{"formula": "Hg2SiS4", "sg": "I-4", "xc": "r2SCAN", "unit-cell volume [Å³]": 326.4, "number of formula units Z": 2}
{"formula": "Hg4SeSTe2", "sg": "I-4", "xc": "r2SCAN", "unit-cell volume [Å³]": 504.1, "number of atoms in the cell": 16}
{"formula": "Lu8Y7VO24", "sg": "P-3m1", "xc": "r2SCAN0", "unit-cell volume (40 atoms) [Å³]": 569.2}
{"formula": "Cs4TlI3Cl2", "sg": "P1", "xc": "PET-OMat-S (machine-learned potential)", "unit-cell volume (10 atoms) [Å³]": 521.8}
{"formula": "LiTl2Br6", "sg": "P-1", "xc": "r2SCAN+rVV10", "unit-cell volume [Å³]": 537.3, "number of formula units Z": 2}
{"formula": "Ca3Pb(CO3)4", "sg": "R32", "xc": "r2SCAN", "unit-cell volume (hexagonal axes, Z = 3) [Å³]": 786.0}
{"formula": "TiMnAl2", "sg": "P4/mmm", "xc": "MACE-MPA-0 (machine-learned potential)", "unit-cell volume (Z = 1) [Å³]": 59.55}
{"formula": "AuIn3As2Te2", "sg": "P-4m2", "xc": "r2SCAN", "unit-cell volume [Å³]": 247.3, "number of atoms in the cell": 8}
{"formula": "Lu3ScS4", "sg": "Pm-3m", "xc": "SevenNet-0 (machine-learned potential)", "unit-cell volume (8 atoms) [Å³]": 153.0}
{"formula": "Ga4AsSb3", "sg": "R3m", "xc": "PBEsol", "unit-cell volume (hexagonal axes) [Å³]": 649.6, "number of formula units Z": 3}
{"formula": "CsTl2O2F3", "sg": "R-3m", "xc": "r2SCAN+rVV10", "unit-cell volume (hexagonal axes, 24 atoms) [Å³]": 458.9}
{"formula": "Ca2YO3", "sg": "Immm", "xc": "r2SCAN", "unit-cell volume [Å³]": 164.3, "number of formula units Z": 2, "volume per atom [Å³]": 13.69}